Compound	Space group	Functional	Result
GdCo3Pt2	P6/mmm	PBEsol+DMFT	electronic heat capacity coefficient γ 102.18 mJ/(mol K²)
K2Cu3MgF12	R-3m	r2SCAN	energy above hull 7 meV/atom; cohesive energy 3.84 eV/atom; states at Fermi level 0.24 per eV per atom; unenhanced Sommerfeld coefficient 10.3 mJ/(mol K²); density 3.37 g/cm³